Computed values

Compound; Symmetry; Functional; Conventional cell volume [Å³]; Number of formula units Z
AlInCaGe2; P3m1; PET-OMAD-S (machine-learned potential); 114.2; 1